Calculated properties

Ga2Au2MgBa (P-3m1) / r2SCAN meta-GGA / ε2 at 0.5 eV excluding the intraband (Drude) term 17 / ε2 at 0.75 eV excluding the intraband (Drude) term 12 / ε2 at 1 eV excluding the intraband (Drude) term 18 / ε2 at 1.25 eV excluding the intraband (Drude) term 23 / ε2 at 1.5 eV excluding the intraband (Drude) term 19 / ε2 at 2 eV excluding the intraband (Drude) term 15
TiNbN2 (P4/mmm) / r2SCAN meta-GGA / ε2 at 0.5 eV excluding the intraband (Drude) term 31 / ε2 at 0.75 eV excluding the intraband (Drude) term 17 / ε2 at 1 eV excluding the intraband (Drude) term 8.2 / ε2 at 1.25 eV excluding the intraband (Drude) term 6.2 / ε2 at 1.5 eV excluding the intraband (Drude) term 5.4 / ε2 at 2 eV excluding the intraband (Drude) term 2.5
SnY2Te (I41/amd) / r²SCAN+rVV10 / ε2 at 0.5 eV excluding the intraband (Drude) term 15 / ε2 at 0.75 eV excluding the intraband (Drude) term 17 / ε2 at 1 eV excluding the intraband (Drude) term 17 / ε2 at 1.25 eV excluding the intraband (Drude) term 15 / ε2 at 1.5 eV excluding the intraband (Drude) term 14 / ε2 at 2 eV excluding the intraband (Drude) term 12
Mo3W4V4 (I4/mmm) / r2SCAN meta-GGA / ε2 at 3 eV excluding the intraband (Drude) term 22 / ε2 at 5 eV excluding the intraband (Drude) term 19
BiIn3Pd12 (P4/mmm) / r2SCAN meta-GGA / ε2 at 0.5 eV excluding the intraband (Drude) term 49 / ε2 at 0.75 eV excluding the intraband (Drude) term 34 / ε2 at 1 eV excluding the intraband (Drude) term 34 / ε2 at 1.25 eV excluding the intraband (Drude) term 41 / ε2 at 1.5 eV excluding the intraband (Drude) term 47 / ε2 at 2 eV excluding the intraband (Drude) term 26
PdCaSr (Pnma) / r2SCAN meta-GGA / ε2 at 0.5 eV excluding the intraband (Drude) term 51 / ε2 at 0.75 eV excluding the intraband (Drude) term 41 / ε2 at 1 eV excluding the intraband (Drude) term 38 / ε2 at 1.25 eV excluding the intraband (Drude) term 25 / ε2 at 1.5 eV excluding the intraband (Drude) term 16 / ε2 at 2 eV excluding the intraband (Drude) term 7.6
ordered Zr0.5Ti0.5Si (Pmn21) / r2SCAN meta-GGA / ε2 at 0.5 eV excluding the intraband (Drude) term 68 / ε2 at 0.75 eV excluding the intraband (Drude) term 47 / ε2 at 1 eV excluding the intraband (Drude) term 38 / ε2 at 1.25 eV excluding the intraband (Drude) term 30 / ε2 at 1.5 eV excluding the intraband (Drude) term 26 / ε2 at 2 eV excluding the intraband (Drude) term 18
SrNi9P5 (P63/mmc) / r2SCAN meta-GGA / ε2 at 0.5 eV excluding the intraband (Drude) term 55 / ε2 at 0.75 eV excluding the intraband (Drude) term 31 / ε2 at 1 eV excluding the intraband (Drude) term 22 / ε2 at 1.25 eV excluding the intraband (Drude) term 19 / ε2 at 1.5 eV excluding the intraband (Drude) term 21 / ε2 at 2 eV excluding the intraband (Drude) term 20
Ra2YbB2O6 (C2/m) / r2SCAN meta-GGA / ε2 at 3 eV excluding the intraband (Drude) term 0.45 / ε2 at 5 eV excluding the intraband (Drude) term 0.12
NbTi2Ge2 (P4/mbm) / r2SCAN meta-GGA / ε2 at 3 eV excluding the intraband (Drude) term 15 / ε2 at 5 eV excluding the intraband (Drude) term 10
IrLaGe (Pnma) / r2SCAN meta-GGA / ε2 at 3 eV excluding the intraband (Drude) term 11 / ε2 at 5 eV excluding the intraband (Drude) term 12
V2Ni8Ge (C2/m) / r2SCAN meta-GGA / ε2 at 3 eV excluding the intraband (Drude) term 18 / ε2 at 5 eV excluding the intraband (Drude) term 7.3
Y2PI2 (P-3m1) / r²SCAN+rVV10 / ε2 at 3 eV excluding the intraband (Drude) term 4.0 / ε2 at 5 eV excluding the intraband (Drude) term 5.3
CsMn(CN)3 (Fm-3m) / r2SCAN meta-GGA / ε2 at 3 eV excluding the intraband (Drude) term 0.05 / ε2 at 5 eV excluding the intraband (Drude) term 5.1
SnIn2La3 (P-3m1) / r2SCAN meta-GGA / ε2 at 0.5 eV excluding the intraband (Drude) term 44 / ε2 at 0.75 eV excluding the intraband (Drude) term 53 / ε2 at 1 eV excluding the intraband (Drude) term 39 / ε2 at 1.25 eV excluding the intraband (Drude) term 37 / ε2 at 1.5 eV excluding the intraband (Drude) term 35 / ε2 at 2 eV excluding the intraband (Drude) term 19
Cu2Rb3F6 (I4/mmm) / r²SCAN+U / ε2 at 0.5 eV excluding the intraband (Drude) term 0.00 / ε2 at 0.75 eV excluding the intraband (Drude) term 0.00 / ε2 at 1 eV excluding the intraband (Drude) term 0.00 / ε2 at 1.25 eV excluding the intraband (Drude) term 0.00 / ε2 at 1.5 eV excluding the intraband (Drude) term 0.02 / ε2 at 2 eV excluding the intraband (Drude) term 0.08
Y4PS3 (Cmmm) / r2SCAN meta-GGA / ε2 at 3 eV excluding the intraband (Drude) term 2.0 / ε2 at 5 eV excluding the intraband (Drude) term 4.9
Ti3SbN (Cmcm) / r2SCAN meta-GGA / ε2 at 0.5 eV excluding the intraband (Drude) term 68 / ε2 at 0.75 eV excluding the intraband (Drude) term 48 / ε2 at 1 eV excluding the intraband (Drude) term 41 / ε2 at 1.25 eV excluding the intraband (Drude) term 32 / ε2 at 1.5 eV excluding the intraband (Drude) term 25 / ε2 at 2 eV excluding the intraband (Drude) term 16
Ta2Ti3B6 (Cmmm) / r2SCAN meta-GGA / ε2 at 0.5 eV excluding the intraband (Drude) term 38 / ε2 at 0.75 eV excluding the intraband (Drude) term 30 / ε2 at 1 eV excluding the intraband (Drude) term 24 / ε2 at 1.25 eV excluding the intraband (Drude) term 22 / ε2 at 1.5 eV excluding the intraband (Drude) term 21 / ε2 at 2 eV excluding the intraband (Drude) term 21
CaAu11Ga (C2/m) / r2SCAN meta-GGA / ε2 at 3 eV excluding the intraband (Drude) term 8.7 / ε2 at 5 eV excluding the intraband (Drude) term 5.1
TaNbB (Cmcm) / r2SCAN meta-GGA / ε2 at 3 eV excluding the intraband (Drude) term 17 / ε2 at 5 eV excluding the intraband (Drude) term 14
Rh4ScB4 (P42/nmc) / r2SCAN meta-GGA / ε2 at 3 eV excluding the intraband (Drude) term 15 / ε2 at 5 eV excluding the intraband (Drude) term 9.6
InRu3Y4 (P4/mmm) / r2SCAN meta-GGA / ε2 at 0.5 eV excluding the intraband (Drude) term 62 / ε2 at 0.75 eV excluding the intraband (Drude) term 31 / ε2 at 1 eV excluding the intraband (Drude) term 33 / ε2 at 1.25 eV excluding the intraband (Drude) term 24 / ε2 at 1.5 eV excluding the intraband (Drude) term 18 / ε2 at 2 eV excluding the intraband (Drude) term 13
NpHgBi2O8 (Cmmm) / r2SCAN meta-GGA / ε2 at 0.5 eV excluding the intraband (Drude) term 2.6 / ε2 at 0.75 eV excluding the intraband (Drude) term 3.8 / ε2 at 1 eV excluding the intraband (Drude) term 3.3 / ε2 at 1.25 eV excluding the intraband (Drude) term 4.9 / ε2 at 1.5 eV excluding the intraband (Drude) term 5.5 / ε2 at 2 eV excluding the intraband (Drude) term 1.6
SnRh5Sc2Si2 (P4/mbm) / r2SCAN meta-GGA / ε2 at 0.5 eV excluding the intraband (Drude) term 41 / ε2 at 0.75 eV excluding the intraband (Drude) term 28 / ε2 at 1 eV excluding the intraband (Drude) term 22 / ε2 at 1.25 eV excluding the intraband (Drude) term 19 / ε2 at 1.5 eV excluding the intraband (Drude) term 16 / ε2 at 2 eV excluding the intraband (Drude) term 16
V3MoCr2 (P4/mmm) / r2SCAN meta-GGA / ε2 at 3 eV excluding the intraband (Drude) term 28 / ε2 at 5 eV excluding the intraband (Drude) term 11
CuPt5Rh4 (P4/mmm) / r2SCAN meta-GGA / ε2 at 3 eV excluding the intraband (Drude) term 13 / ε2 at 5 eV excluding the intraband (Drude) term 4.5
FeMnAs (P-62m) / r2SCAN meta-GGA / ε2 at 0.5 eV excluding the intraband (Drude) term 65 / ε2 at 0.75 eV excluding the intraband (Drude) term 49 / ε2 at 1 eV excluding the intraband (Drude) term 35 / ε2 at 1.25 eV excluding the intraband (Drude) term 26 / ε2 at 1.5 eV excluding the intraband (Drude) term 23 / ε2 at 2 eV excluding the intraband (Drude) term 17
Al3CuPt (P21/m) / r2SCAN meta-GGA / ε2 at 3 eV excluding the intraband (Drude) term 14 / ε2 at 5 eV excluding the intraband (Drude) term 6.9
SnRhHf (F-43m) / r2SCAN meta-GGA / ε2 at 3 eV excluding the intraband (Drude) term 25 / ε2 at 5 eV excluding the intraband (Drude) term 13
CeZn (Pm-3m) / r2SCAN meta-GGA / ε2 at 0.5 eV excluding the intraband (Drude) term 48 / ε2 at 0.75 eV excluding the intraband (Drude) term 42 / ε2 at 1 eV excluding the intraband (Drude) term 47 / ε2 at 1.25 eV excluding the intraband (Drude) term 36 / ε2 at 1.5 eV excluding the intraband (Drude) term 24 / ε2 at 2 eV excluding the intraband (Drude) term 21
CuScSi (P-62m) / r2SCAN meta-GGA / ε2 at 3 eV excluding the intraband (Drude) term 16 / ε2 at 5 eV excluding the intraband (Drude) term 8.8